Computed values

r²SCAN gives BaZnSnSe4 (#9) a calculated direct gap E_g^dir of 2.09 eV.